BaCuAs in P-6m2
functional: r2SCAN+rVV10
K0: 60 GPa

Sr₂CaIn₂As₄ in C2/m
functional: HSE06+SOC
600 K conductivity-to-relaxation-time ratio (undoped): 0.0057 ×10¹⁸ per Ω m s
900 K conductivity-to-relaxation-time ratio (undoped): 0.11 ×10¹⁸ per Ω m s

glassy (ZnO)₀.₅₈₇(HfO₂)₀.₂₀₇(In₂O₃)₀.₀₈₇(GeO₂)₀.₁₂
functional: DFT (r2SCAN)
remark: a learned potential made the glass
static relative permittivity εr: 15.266

Sc₃CoAl₃Ge₂ in P-62m
functional: r2SCAN+rVV10
enthalpy of formation: -0.79 eV per atom

FeCo₂GaN in P4/mmm
functional: DFT (r2SCAN)
largest on-site spin moment (sphere-integrated): 2.13 μB

Rb₂Ac₂PaSe₆ in C2/m
functional: r2SCAN+rVV10 shifted to the HSE06 gap
computed offset of the absorption onset above the band gap: 0.03 eV
direct-transition absorption onset at α = 10 × 10⁴ cm⁻¹: 4.48 eV
absorption coefficient at 589 nm from direct transitions: 0.00 per μm
η_max of an ideal 0.5 μm thick solar cell (direct transitions only): 9.3 %

C₅H₁₀Cl₂CuN₄ in P-1
functional: hybrid DFT (HSE06)
computed smallest direct gap: 3.28 eV

YSc4Ir5 in P4/mmm, +2.4% biaxial strain in the (001) plane, other dimensions held
functional: DFT (PBEsol)
computed bandgap energy: 0.00 eV